MgSnN2 in Pna21; r2SCAN+SOC; intrinsic electrical conductivity in the a direction divided by the relaxation time at 900 K: 0.00040 ×10¹⁸ per Ω m s; undoped electrical conductivity over relaxation time along the b axis at 900 K: 0.00038 ×10¹⁸ per Ω m s; intrinsic c-axis conductivity per unit relaxation time (σc/τ) at T = 900 K: 0.00046 ×10¹⁸ per Ω m s
Ge2S3 in Pnma; r2SCAN+SOC (remark: The undoped crystal's own electrons and holes change the coefficient by 10 μV/K or more up to 10¹⁹ per cm³ at 600 K and up to 10¹⁹ at 900 K, and the second set's often at heavier doping and lower temperature too. Those values, of which some even have their sign reversed, hang on the gap, and on giving electrons and holes the same relaxation time. r2SCAN usually makes a gap too narrow. HSE06 gives these bands a gap of 0.99 eV); intrinsic c-axis conductivity per unit relaxation time (σc/τ) at T = 300 K: 7.9e-05 ×10¹⁸ per Ω m s; intrinsic c-axis conductivity per unit relaxation time (σc/τ) at T = 600 K: 0.041 ×10¹⁸ per Ω m s; intrinsic c-axis conductivity per unit relaxation time (σc/τ) at T = 900 K: 0.38 ×10¹⁸ per Ω m s